DFT results

- LiFr2As [Cmcm]: r2SCAN+rVV10 shifted to the HSE06 gap calculated onset above band gap 0.44 eV, onset of direct absorption at 10 per μm 2.13 eV, direct absorption at 589 nm 7.9 per μm, efficiency of an ideal solar cell 0.5 μm thick by direct absorption 19.8 %
- Ca2RhH5 [I4mm]: r2SCAN shifted to the HSE06 gap calculated onset above band gap 0.00 eV, onset of direct absorption at 10 per μm 1.77 eV, direct absorption at 589 nm 17 per μm, efficiency of an ideal solar cell 0.5 μm thick by direct absorption 32.6 %